DFT results

## In2S3TeZn (P1, no. 1)
r2SCAN+rVV10 results
remark: without LO-TO splitting
highest zone-center phonon: 316 cm⁻¹